We ran r2SCAN on X1-La2SiO5 (for T = 300 K) and found that its phonon frequency at 50% of cumulative κ_lat (grain size 100 nm) is 54 cm^-1 and its phonon frequency at 90% of cumulative κ_lat (grain size 100 nm) is 359 cm^-1.
When Sc2SeO6 (space group P321) (for T = 300 K) is calculated with r2SCAN, the phonon frequency at 50% of cumulative κ_lat (grain size 100 nm) is 84 cm^-1 and the phonon frequency at 90% of cumulative κ_lat (grain size 100 nm) is 214 cm^-1.
When RbNb2PS10 (space group Pc) (for T = 300 K) is calculated with r2SCAN, the phonon frequency at 50% of cumulative κ_lat (grain size 100 nm) is 70 cm^-1 and the phonon frequency at 90% of cumulative κ_lat (grain size 100 nm) is 240 cm^-1.
We ran r2SCAN on Na3Ca3AlP4 (space group P63mc) (at 600 K) and found that its phonon frequency at 50% of cumulative κ_lat (grain size 100 nm) is 53 cm^-1 and its phonon frequency at 90% of cumulative κ_lat (grain size 100 nm) is 195 cm^-1.
When Zr3O3N2 (space group Cmcm) (at 300 K) is calculated with r2SCAN, the phonon frequency at 50% of cumulative κ_lat (grain size 100 nm) is 103 cm^-1 and the phonon frequency at 90% of cumulative κ_lat (grain size 100 nm) is 273 cm^-1.
We ran r2SCAN on Mg3WN3 (space group Cmcm) (for T = 300 K) and found that its phonon frequency at 50% of cumulative κ_lat (grain size 100 nm) is 96 cm^-1 and its phonon frequency at 90% of cumulative κ_lat (grain size 100 nm) is 320 cm^-1.
When Na2C2O4 (space group P21/c) (at 300 K) is calculated with r2SCAN, the phonon frequency at 90% of cumulative κ_lat (grain size 100 nm) is 157 cm^-1.
When Ba2AlRuO6 (space group Fm-3m) (for T = 300 K) is calculated with r2SCAN, the phonon frequency at 50% of cumulative κ_lat (grain size 100 nm) is 98 cm^-1 and the phonon frequency at 90% of cumulative κ_lat (grain size 100 nm) is 323 cm^-1.
When BaLu2Te4 (space group Pnma) (for T = 300 K) is calculated with r²SCAN+rVV10, the phonon frequency at 50% of cumulative κ_lat (grain size 100 nm) is 40 cm^-1 and the phonon frequency at 90% of cumulative κ_lat (grain size 100 nm) is 90 cm^-1.
We ran r2SCAN on Sr6YRh(BO3)6 (space group R-3) (for T = 300 K) and found that its phonon frequency at 50% of cumulative κ_lat (grain size 100 nm) is 57 cm^-1 and its phonon frequency at 90% of cumulative κ_lat (grain size 100 nm) is 159 cm^-1.
We ran r²SCAN+U on SrLa3Mn3CrO12 (space group R3) (for T = 600 K) and found that its phonon frequency at 50% of cumulative κ_lat (grain size 100 nm) is 106 cm^-1 and its phonon frequency at 90% of cumulative κ_lat (grain size 100 nm) is 443 cm^-1.
When Sr2PdIrO6 (space group C2/m) (at 600 K) is calculated with r2SCAN, the phonon frequency at 50% of cumulative κ_lat (grain size 100 nm) is 63 cm^-1 and the phonon frequency at 90% of cumulative κ_lat (grain size 100 nm) is 190 cm^-1.
We ran r²SCAN+rVV10 on La2TeS2 (space group Immm) (for T = 300 K) and found that its phonon frequency at 50% of cumulative κ_lat (grain size 100 nm) is 71 cm^-1 and its phonon frequency at 90% of cumulative κ_lat (grain size 100 nm) is 224 cm^-1.
We ran r2SCAN on Ag4MnGe2S7 (space group Cc) (for T = 300 K) and found that its phonon frequency at 50% of cumulative κ_lat (grain size 100 nm) is 24 cm^-1 and its phonon frequency at 90% of cumulative κ_lat (grain size 100 nm) is 119 cm^-1.
When SrAlSiN3 (space group P21) (for T = 300 K) is calculated with r2SCAN, the phonon frequency at 50% of cumulative κ_lat (grain size 100 nm) is 139 cm^-1 and the phonon frequency at 90% of cumulative κ_lat (grain size 100 nm) is 444 cm^-1.
We ran r2SCAN on MgPt3(SO4)6 (space group R3) (for T = 300 K) and found that its phonon frequency at 50% of cumulative κ_lat (grain size 100 nm) is 41 cm^-1.